Ca1 Lu2 O4 (No. 62)
functional: r2SCAN
thermal pressure at 300 K (a): 4.4 MPa/K
thermal pressure at 300 K (b): 4.6 MPa/K
thermal pressure at 300 K (c): 3.4 MPa/K

C2 N1 Ti6 (No. 136)
functional: r2SCAN
thermal pressure at 300 K (a): 3.1 MPa/K
thermal pressure at 300 K (b): 3.1 MPa/K
thermal pressure at 300 K (c): 3.4 MPa/K

Hf2Ge (I4/mcm)
functional: r2SCAN
thermal pressure at 300 K (a): 2.9 MPa/K
thermal pressure at 300 K (b): 2.9 MPa/K
thermal pressure at 300 K (c): 3.8 MPa/K

O4 Ta1 Ti1 (No. 109)
functional: r²SCAN+U
thermal pressure at 300 K (a): 2.0 MPa/K
thermal pressure at 300 K (b): 2.0 MPa/K
thermal pressure at 300 K (c): 2.7 MPa/K